Calculated properties

Within r2SCAN, LaMnAl<sub>6</sub> in P4/mmm, No. 123 is found to have a cell volume V of 156.7 Å³ and a number of formula units Z of 1.